Formula  Space group  Case  Method  Isomer shift against CaSnO3 or SnO2 (Sn) [mm/s]  Quadrupole splitting (Sn) [mm/s]  Field gradient Vzz (Sn) [×10²¹ V/m²]  Field gradient's asymmetry (Sn)
ZnCrSnF6  Cc  119Sn Mössbauer spectrum  r2SCAN  3.81  1.45  -17.5  0.06